compound; space group; method; result
ScAg2Al; Fm-3m; r²SCAN; "volume of the unit cell (Z = 4) 282.9 Å³; volume per atom 17.68 Å³"
magnesium iron germanide MgFeGe; Pnma; r²SCAN; cell volume (12 atoms) 195.1 Å³
AgCuSb₂Se₄; C2; r2SCAN+rVV10; "unit cell volume 392.3 Å³; number of atoms in the cell 16"
potassium yttrium nickel oxide KYNiO₃; Imm2; MACE-MPA-0 (machine-learned potential); "unit cell volume (Z = 2) 167.1 Å³; volume per atom 13.93 Å³"
CrB-type niobium monoboride; -; LAK; unit-cell volume (8 atoms) 93.60 Å³
hafnium tin telluride Hf₂Sn₃Te₁₀; P3̄m1; r2SCAN+D3(BJ); "volume of the unit cell 481.2 Å³; number of atoms in the cell 15"
intermetallic MoTaW₄; Cmmm; HSE06; "conventional cell volume 192.6 Å³; number of formula units Z 2"
intermetallic Pt₃Ga₅; P6₃/mmc; r²SCAN; "cell volume V 269.4 Å³; number of atoms in the cell 16"
calcium rhodium germanide CaRh₅Ge₃; Cmcm; r²SCAN; volume of the unit cell (Z = 4) 612.7 Å³
Al₄AsN₃; P4̄3m; MACE-MPA-0+D3(BJ) (machine-learned potential); "volume of the unit cell (8 atoms) 100.8 Å³; volume per atom 12.60 Å³"
LaSc2Al3; P4/mmm; PET-OMat-S (machine-learned potential); "cell volume 131.1 Å³; number of formula units Z 1"
rock-salt vanadium monocarbide; -; r²SCAN; "unit cell volume 71.20 Å³; number of atoms in the cell 8"